Crystal  Symmetry  Functional  Unit-cell volume [Å³]  Number of formula units Z
Cu3Co  I4/mmm  GGA-PBEsol  88.98  2